First-principles data

SnReS4 in R3m
functional: rVV10
unit cell volume (hexagonal axes): 374.0 Å³
number of formula units Z: 3

Zn3AsP in No. 137
functional: HSE06
unit cell volume (Z = 8): 791.2 Å³

PbBeS2 in I4/mcm
functional: PBE
unit cell volume: 313.5 Å³
number of formula units Z: 4
volume per atom: 19.59 Å³

ZnSb2 in No. 14
functional: HSE06
unit cell volume (Z = 8): 752.8 Å³

MgS2 in No. 205
functional: r²SCAN+rVV10
unit cell volume: 225.2 Å³
number of formula units Z: 4

CrAl4 in No. 229
functional: GAM
unit cell volume (Z = 2): 176.6 Å³

AgCuCl2 in No. 166
functional: r²SCAN
unit cell volume (hexagonal axes, 12 atoms): 298.8 Å³

β-Ga2Se3 in No. 9
functional: OFR2
unit cell volume: 485.1 Å³
number of formula units Z: 4